Compound	Symmetry	Method	Result
MgHg2O3	Cmc21	DFT-PBEsol	unit cell volume 370.1 Å³; number of atoms in the cell 24; volume per atom 15.42 Å³
CaMn5O8	C2	PBE+U	unit cell volume (Z = 2) 346.6 Å³